Simulation summary

At the r²SCAN level, SrCdSn (space group P63mc) shows a shear modulus of 29.7 GPa and a Young's modulus of 71.6 GPa.

At the phonons alone in r²SCAN, at 300 K level, BaPd3Tl2 (space group P6mm) shows a mean free path of electrons at 300 K in r2SCAN of 15.2 nm.

At the GFN1-xTB (tight binding) level, SiGe (space group P-3m1) (+1% biaxial strain in the (0001) plane) shows a volume of 23.4 Å³ per atom.

At the r²SCAN level, ZrTi3Mo2 (space group Cmmm) shows a net magnetic moment of 0.32 μB per atom.

At the HSE06+D3 level, Mg5ZnBi4 (space group P3m1) shows a density of 6.69 g/cm³ and an energy above competing phases of 19 meV/atom.

At the GW (G₀W₀@PBE) level, CuAu-ordered Ga2AsP shows a calculated band gap of 1.57 eV. In experiments on GaP0.5As0.5 (alloy, F-43m), the band gap is 2.05 eV.

According to r²SCAN+rVV10, ReF4 (space group P42/mnm) has a density of 6.75 g/cm³, an energy above competing phases of 118 meV/atom and a cohesive energy of 4.47 eV/atom. As measured, ReF4 (phase not stated) has a density of 7.49 g/cm³.

At the r²SCAN level, Bi2HfWO8 (space group C2) shows an electronic permittivity of 3.53, a lowest optical vibration at Γ of -40 cm⁻¹ and a highest vibration at Γ, with the longitudinal shift of 977 cm⁻¹.

At the rSCAN level, Li2TaNbO6 (space group #148) (uniaxial strain ∥ [0001]: -2.4%) shows a mean electron effective mass of 0.65 electron masses.

According to LDA, a two-dimensional crystal of Ga3Se2S (space group #8) (layer number N = 1) (remark: doubtful) has a hole mass (harmonic mean over directions) of 2.195 m_e.

At the r²SCAN+U level, Cs2NiO3 (space group #2) shows a net magnetic moment of 0.00 μB per atom.

According to r²SCAN, Li2AgBi (space group #216) has a shear modulus of 18 GPa and a Young's modulus of 47 GPa.

At the HSE06 with spin-orbit coupling level, Li2SiAs2 (space group #122) shows a calculated band gap of 1.89 eV.

At the r²SCAN level, YbRhIn5 (space group #123) shows a formation energy of -0.52 eV per atom.

At the r²SCAN level, Ce2Pt (space group Pnma) shows a density of 9.75 g/cm³, an energy above competing phases of -5 meV/atom, a cohesive energy of 5.35 eV/atom and a states at Fermi level of 1.34 per eV per atom.

According to r²SCAN, Ba3CuO5 (space group #140) has a volume of 17.1 Å³ per atom.

According to WC, zinc-blende CdTe (space group F-43m) (+0.8% uniaxial strain along [110]) has a calculated smallest direct gap of 0.588 eV. In experiments on unstrained CdTe (F-43m), the band gap is 1.45 eV (bulk).

According to GGA-PBEsol, Ca2Pd2Ag (space group #71) (remark: without LO-TO splitting) has a highest zone-center phonon frequency of 221 cm⁻¹.

At the r²SCAN, harmonic level, TmAgTe2 (space group R-3m) (element: Ag) shows a lowest optical phonon at Γ (negative if imaginary) by r2SCAN of 39 cm⁻¹, a highest phonon at Γ without the LO shift by r2SCAN of 135 cm⁻¹, a lowest phonon among the waves that double the cell (negative if imaginary) by r2SCAN of -20 cm⁻¹, a most imaginary phonon (negative, or 0 if there is none) by r2SCAN of -20 cm⁻¹ and a top of the phonon spectrum by r2SCAN of 158 cm⁻¹.

According to r²SCAN+rVV10, copper tungsten selenide (space group #111) has a calculated least direct gap of 1.52 eV.

At the r²SCAN level, Mn2CrN4 (space group Fd-3m) shows a density of 5.32 g/cm³, an energy above competing phases of 140 meV/atom, a cohesive energy of 4.60 eV/atom and a states at Fermi level of 0.31 per eV per atom.

At the r²SCAN+U level, vanadium(III) chloride (space group #2) shows a largest atomic moment of 1.75 μB, a magnetisation of 0.00 T and a lead of parallel spins over the best other order of -1.4 meV per magnetic atom.

At the GGA-PBEsol level, BaCu2S2 (space group #139) shows a calculated band gap of 0.38 eV. Experiment gives BaCu2S2 (phase not stated) a band gap of 2.3 eV.

At the r²SCAN level, CuMnF4 (space group P21/c) shows a density of 4.42 g/cm³, an energy above competing phases of -16 meV/atom and a cohesive energy of 4.15 eV/atom.